Computed values

crystal	symmetry	functional	result
RbMnAs	P4/nmm	r2SCAN meta-GGA	unit cell volume 161.0 Å³; number of atoms in the cell 6
Pd5SnAs	P4/mmm	PET-MAD-S 1.6 (machine-learned potential)	unit cell volume 113.8 Å³; number of atoms in the cell 7; volume per atom 16.25 Å³
NbMo2S4Se2	P3m1	rev-vdW-DF2	unit cell volume (9 atoms) 177.0 Å³
Al2P	C2/m	BEEF-vdW	unit cell volume (Z = 4) 202.9 Å³; volume per atom 16.90 Å³